Simulation summary

| compound | symmetry | method | result |
|---|---|---|---|
| Ca2Ga4Se5S3 | P1 | PET-MAD-S 1.6 (machine-learned potential) | volume of the conventional unit cell 339.4 Å³; number of atoms in the cell 14 |
| intermetallic Y3Rh8Pt | R-3m | r2SCAN | conventional cell volume (hexagonal axes) 620.3 Å³; number of formula units Z 3 |
| PbGeSe2 | Pmc2_1 | optB86b-vdW | conventional cell volume 218.2 Å³; number of atoms in the cell 8; volume per atom 27.27 Å³ |
| KTiPSe5 | C2/m | r2SCAN+rVV10 | unit cell volume (32 atoms) 881.0 Å³ |
| Cr2ZrTiN4 (chromium zirconium titanium nitride) | Pmm2 | PBEsol | cell volume V (8 atoms) 76.47 Å³; volume per atom 9.559 Å³ |
| In8AlGaP6Sb4 | C2 | r2SCAN | unit cell volume 1123 Å³; number of formula units Z 2 |
| Li2GaBS4 | I-4 | MACE-MPA-0+D3(BJ) (machine-learned potential) | unit-cell volume (16 atoms) 270.1 Å³; volume per atom 16.88 Å³ |
| Li2AlBSe4 | I-4 | r2SCAN | cell volume 329.0 Å³; number of formula units Z 2 |